DFT results

| Formula | Space group | Functional | Unit cell volume [Å³] | Number of formula units Z |
|---|---|---|---|---|
| Bi2Te2Se | P2/m, No. 10 | PBE+D3(BJ) | 317.5 | 2 |